Computed values

Within r²SCAN+rVV10, orthorhombic Ru2Zn3Sn2 in Pnma, orthorhombic is found to have a bulk modulus K of 135 GPa.